Simulation summary

formula; symmetry; theory; result
ThTlRbCl6; P-31c; r²SCAN+rVV10; "electrons per atom (filled shells, Rb 4p) 6.0; band centre from the valence band top (filled shells, Rb 4p) -8.85 eV; electrons per atom (filled shells, Tl 6s) 2.0; band centre from the valence band top (filled shells, Tl 6s) -2.72 eV; electrons per atom (filled shells, Tl 6p) 0.7; electrons per atom (filled shells, Th 6d) 2.0"
Zn2Ga3Al; Cmmm; DFT-r2SCAN; "electrons per atom (filled shells, Al 3p) 2.5; band centre from the Fermi level (filled shells, Al 3p) -3.82 eV"
Nb2Te6I; P21/c; r²SCAN+rVV10; "electrons per atom (filled shells, Nb 4d) 4.3; band centre from the valence band top (filled shells, Nb 4d) -2.29 eV; electrons per atom (filled shells, Te 5s) 1.8; band centre from the valence band top (filled shells, Te 5s) -11.11 eV; electrons per atom (filled shells, Te 5p) 4.1; band centre from the valence band top (filled shells, Te 5p) -2.82 eV"
C16H12CuN4O4; C2/c; r²SCAN+rVV10; "electrons per atom (filled shells, Cu 3d) 9.3; band centre from the valence band top (filled shells, Cu 3d) -2.42 eV; electrons per atom (filled shells, C 2p) 2.6; band centre from the valence band top (filled shells, C 2p) -5.62 eV; electrons per atom (filled shells, O 2p) 4.7; band centre from the valence band top (filled shells, O 2p) -4.44 eV"
CoLaN3; P-1; DFT-r2SCAN; "electrons per atom (filled shells, N 2p) 3.4; band centre from the valence band top (filled shells, N 2p) -5.54 eV"
Y2GeSb; Cmcm; r²SCAN+rVV10; "electrons per atom (filled shells, Y 4d) 2.1; electrons per atom (filled shells, Ge 4s) 1.4; band centre from the Fermi level (filled shells, Ge 4s) -8.52 eV; electrons per atom (filled shells, Ge 4p) 3.0; band centre from the Fermi level (filled shells, Ge 4p) -2.52 eV; electrons per atom (filled shells, Sb 5s) 1.5"
WLa3N5; I4/mcm; DFT-r2SCAN; "electrons per atom (filled shells, N 2p) 4.0; band centre from the valence band top (filled shells, N 2p) -2.78 eV"
AgP10; P-1; r²SCAN+rVV10; "electrons per atom (filled shells, Ag 4d) 9.8; band centre from the valence band top (filled shells, Ag 4d) -4.60 eV; electrons per atom (filled shells, P 3p) 3.4; band centre from the valence band top (filled shells, P 3p) -4.39 eV"
PtSr2Ba2; P4/mmm; DFT-r2SCAN; "electrons per atom (filled shells, Ba 5p) 6.0; band centre from the Fermi level (filled shells, Ba 5p) -14.17 eV; electrons per atom (filled shells, Pt 5d) 9.6; band centre from the Fermi level (filled shells, Pt 5d) -2.87 eV"
LiPr2OsO6; P21/c; DFT-r2SCAN; "electrons per atom (filled shells, Pr 5d) 1.2; band centre from the valence band top (filled shells, Pr 5d) -4.06 eV; electrons per atom (filled shells, Os 5d) 5.3; band centre from the valence band top (filled shells, Os 5d) -4.50 eV; electrons per atom (filled shells, O 2p) 4.9; band centre from the valence band top (filled shells, O 2p) -3.54 eV"
CoHf6Te2; P-62m; DFT-r2SCAN; "electrons per atom (filled shells, Hf 5d) 3.2; band centre from the Fermi level (filled shells, Hf 5d) -2.24 eV; electrons per atom (filled shells, Co 3d) 7.8; band centre from the Fermi level (filled shells, Co 3d) -2.13 eV; electrons per atom (filled shells, Te 5s) 1.5; band centre from the Fermi level (filled shells, Te 5s) -13.61 eV"
Co2Mg9Y6; Pnnm; DFT-r2SCAN; "electrons per atom (filled shells, Y 4d) 2.3; band centre from the Fermi level (filled shells, Y 4d) -1.36 eV; electrons per atom (filled shells, Co 3d) 7.9; band centre from the Fermi level (filled shells, Co 3d) -2.17 eV"
Ir4RhTa5; P4/mmm; DFT-r2SCAN; "electrons per atom (filled shells, Ta 5d) 3.9; band centre from the Fermi level (filled shells, Ta 5d) -2.89 eV; electrons per atom (filled shells, Rh 4d) 8.2; band centre from the Fermi level (filled shells, Rh 4d) -3.09 eV; electrons per atom (filled shells, Ir 5d) 7.9; band centre from the Fermi level (filled shells, Ir 5d) -3.44 eV"
SmIrSi3; I4mm; DFT-r2SCAN; "electrons per atom (filled shells, Sm 5d) 2.3; band centre from the Fermi level (filled shells, Sm 5d) -3.48 eV; electrons per atom (filled shells, Ir 5d) 8.1; band centre from the Fermi level (filled shells, Ir 5d) -4.04 eV; electrons per atom (filled shells, Si 3p) 2.7; band centre from the Fermi level (filled shells, Si 3p) -4.38 eV"
CrAsO4; Cmmm; r²SCAN+U; "electrons per atom (filled shells, O 2p) 4.9; band centre from the valence band top (filled shells, O 2p) -4.05 eV"
Pd5AgGe2; Immm; DFT-r2SCAN; "electrons per atom (filled shells, Pd 4d) 9.3; band centre from the Fermi level (filled shells, Pd 4d) -3.09 eV; electrons per atom (filled shells, Ag 4d) 9.9; band centre from the Fermi level (filled shells, Ag 4d) -4.34 eV; electrons per atom (filled shells, Ge 4s) 1.5; band centre from the Fermi level (filled shells, Ge 4s) -9.07 eV"
In4Ag2PdLa; R-3m; DFT-r2SCAN; "electrons per atom (filled shells, La 5d) 2.2; band centre from the Fermi level (filled shells, La 5d) -1.84 eV; electrons per atom (filled shells, La 4f) 0.1; band centre from the Fermi level (filled shells, La 4f) -1.13 eV; electrons per atom (filled shells, Pd 4d) 9.4; band centre from the Fermi level (filled shells, Pd 4d) -3.15 eV"
Al2AgPtTi2; P-6m2; DFT-r2SCAN; "electrons per atom (filled shells, Ti 3d) 2.9; band centre from the Fermi level (filled shells, Ti 3d) -1.78 eV; electrons per atom (filled shells, Pt 5d) 8.9; band centre from the Fermi level (filled shells, Pt 5d) -4.20 eV; electrons per atom (filled shells, Ag 4d) 9.7; band centre from the Fermi level (filled shells, Ag 4d) -5.98 eV"
Cu3Hf2; I4/mmm; DFT-r2SCAN; "electrons per atom (filled shells, Hf 5d) 3.3; band centre from the Fermi level (filled shells, Hf 5d) -2.34 eV; electrons per atom (filled shells, Cu 3d) 9.6; band centre from the Fermi level (filled shells, Cu 3d) -3.49 eV"
Zn16Zr; Cmcm; DFT-r2SCAN; "electrons per atom (filled shells, Zr 4d) 4.3; band centre from the Fermi level (filled shells, Zr 4d) -2.03 eV; electrons per atom (filled shells, Zn 3d) 10; band centre from the Fermi level (filled shells, Zn 3d) -7.79 eV"
GaTlLi2O4; I-42m; DFT-r2SCAN; "electrons per atom (filled shells, Tl 6s) 0.8; band centre from the valence band top (filled shells, Tl 6s) -4.87 eV; electrons per atom (filled shells, Tl 6p) 0.8; band centre from the valence band top (filled shells, Tl 6p) -2.25 eV; electrons per atom (filled shells, Ga 4s) 0.5; band centre from the valence band top (filled shells, Ga 4s) -4.55 eV"
MoCoTeO6; P21212; r²SCAN+U+rVV10; "electrons per atom (filled shells, Te 5p) 1.8; band centre from the valence band top (filled shells, Te 5p) -4.73 eV; electrons per atom (filled shells, O 2p) 4.9; band centre from the valence band top (filled shells, O 2p) -3.27 eV"
C3H7O2N; P-1; r²SCAN+rVV10; "electrons per atom (filled shells, N 2p) 4.2; band centre from the valence band top (filled shells, N 2p) -4.31 eV"
Ag3Zn2Al2; P-1; DFT-r2SCAN; "electrons per atom (filled shells, Ag 4d) 9.8; band centre from the Fermi level (filled shells, Ag 4d) -5.50 eV; electrons per atom (filled shells, Zn 3d) 10; band centre from the Fermi level (filled shells, Zn 3d) -7.86 eV; electrons per atom (filled shells, Al 3p) 2.7; band centre from the Fermi level (filled shells, Al 3p) -4.12 eV"
ZnLa2Si; Imm2; DFT-r2SCAN; "electrons per atom (filled shells, Si 3p) 3.1; band centre from the Fermi level (filled shells, Si 3p) -2.12 eV"
VCuRbCl6; C2; r²SCAN+U+rVV10; "electrons per atom (filled shells, Cl 3p) 5.5; band centre from the valence band top (filled shells, Cl 3p) -2.58 eV"
TaGa2Sr3O9; P-3m1; DFT-r2SCAN; "electrons per atom (filled shells, Ga 4s) 0.5; band centre from the Fermi level (filled shells, Ga 4s) -6.18 eV; electrons per atom (filled shells, Ga 4p) 0.7; band centre from the Fermi level (filled shells, Ga 4p) -3.82 eV; electrons per atom (filled shells, Ta 5d) 2.4; band centre from the Fermi level (filled shells, Ta 5d) -3.77 eV"
La5In4Al; P4/mmm; DFT-r2SCAN; "electrons per atom (filled shells, In 5p) 1.9; band centre from the Fermi level (filled shells, In 5p) -1.46 eV; electrons per atom (filled shells, Al 3p) 1.9; band centre from the Fermi level (filled shells, Al 3p) -1.53 eV"
SnPd2Ca8; C2/m; DFT-r2SCAN; "electrons per atom (filled shells, Pd 4d) 9.7; band centre from the Fermi level (filled shells, Pd 4d) -3.05 eV; electrons per atom (filled shells, Sn 5s) 1.8; band centre from the Fermi level (filled shells, Sn 5s) -7.09 eV; electrons per atom (filled shells, Sn 5p) 4.4; band centre from the Fermi level (filled shells, Sn 5p) -1.69 eV"
Ti2Zr3Pb5O15; R3m; DFT-r2SCAN; "electrons per atom (filled shells, Ti 3d) 1.9; band centre from the valence band top (filled shells, Ti 3d) -3.16 eV; electrons per atom (filled shells, O 2p) 4.9; band centre from the valence band top (filled shells, O 2p) -2.27 eV"
Bi2LaF11; Ibam; DFT-r2SCAN; "electrons per atom (filled shells, La 5d) 0.8; band centre from the Fermi level (filled shells, La 5d) -3.85 eV; electrons per atom (filled shells, La 4f) 0.2; band centre from the Fermi level (filled shells, La 4f) -3.15 eV; electrons per atom (filled shells, Bi 6s) 1.4; band centre from the Fermi level (filled shells, Bi 6s) -8.11 eV"
NpGaK2Cl6; R3; r²SCAN+U; "electrons per atom (filled shells, K 3p) 6.0; band centre from the valence band top (filled shells, K 3p) -13.39 eV; electrons per atom (filled shells, Ga 4s) 1.9; band centre from the valence band top (filled shells, Ga 4s) -3.47 eV; electrons per atom (filled shells, Ga 4p) 0.8; electrons per atom (filled shells, Np 6d) 1.7"